Simulation summary

1. Mn₃B₄ [Immm, no. 71]: r2SCAN meta-GGA density 6.07 g/cm³, energy above competing phases 20 meV/atom, cohesive energy 5.31 eV/atom, states at Fermi level 0.26 per eV per atom [observed: density = 5.99 g/cm³ (X-ray density)]
2. InSc₂Ag [Pmmm, no. 47]: r2SCAN meta-GGA density 6.128 g/cm³, mean distance to the nearest neighbour 2.988 Å, lattice constant a 3.413 Å, lattice constant b 3.418 Å, lattice constant c 7.261 Å, mean distance from the Ag site to its 12 nearest neighbours 3.107 Å
3. Bi₃CaBa₆KTe₃ [R3, no. 146]: r²SCAN+rVV10 density 5.53 g/cm³, cohesive energy 3.75 eV/atom
4. melt-quenched amorphous 44In₂O₃·50.7ZnO·5.2Ga₂O₃: r²SCAN+rVV10 (remark: a learned potential made the glass) density 6.421 g/cm³, Young's modulus 105.247 GPa, mean coordination of the cations 5.016, mean bond length 2.092 Å, formation energy -1.725 eV/atom
5. melt-quenched amorphous Ge₁₄Te₃₆Se₂₅S₂₅: r²SCAN+rVV10 (remark: a learned potential made the glass) density 4.43 g/cm³
6. Co18Au20Ge3 [P-3]: r2SCAN meta-GGA density 14.52 g/cm³, energy above competing phases 68 meV/atom, cohesive energy 3.98 eV/atom, states at Fermi level 0.52 per eV per atom
7. silver(I) selenide [Pnma, no. 62]: r2SCAN meta-GGA density 8.00 g/cm³, energy above competing phases 9 meV/atom, cohesive energy 2.88 eV/atom [observed: Ag2Se (P212121): density = 8 g/cm³, cohesive energy = 2.91 eV per atom (heats of formation)]
8. a-Fe₆₄Ni₁₁B₂₅: r2SCAN meta-GGA (remark: a learned potential made the glass) density 7.387 g/cm³, mean coordination 12.03, mean bond length 2.434 Å, formation energy -0.012 eV/atom
9. pyrite-type MgSe₂ [Pa3̄, no. 205]: r²SCAN+rVV10 density 4.53 g/cm³, energy above competing phases -22 meV/atom, cohesive energy 3.41 eV/atom
10. Li2NaTa3O9 [P-3m1]: r2SCAN meta-GGA density 6.533 g/cm³, mean distance to the nearest neighbour 2.038 Å, lattice constant a 5.541 Å, lattice constant c 6.919 Å, mean distance from the Li site to its 12 nearest neighbours 2.750 Å
11. melt-quenched amorphous Ge₃₀As₆Te₆₄: r²SCAN+rVV10 (remark: a learned potential made the glass) density 5.34 g/cm³
12. TiSc₂O₅ [Amm2, no. 38]: r2SCAN meta-GGA density 3.62 g/cm³, cohesive energy 7.03 eV/atom
13. SnRh₃Te₅ [P2/m, no. 10]: r2SCAN meta-GGA density 8.33 g/cm³, energy above competing phases 4 meV/atom, cohesive energy 3.91 eV/atom, states at Fermi level 0.38 per eV per atom
14. amorphous Si63Ca37 oxide: r²SCAN+rVV10 (remark: a learned potential made the glass) density 2.697 g/cm³, Young's modulus 68.3 GPa, mean coordination of the cations 4.84, mean bond length 1.997 Å, formation energy -3.14 eV/atom
15. melt-quenched amorphous Ge₂₄Te₂₂Se₅₄: r²SCAN+rVV10 (remark: a learned potential made the glass) density 4.53 g/cm³
16. a-Ni₅₉Ti₂₅Nb₉Zr₇: r2SCAN meta-GGA (remark: a learned potential made the glass) density 7.568 g/cm³, formation energy -0.268 eV/atom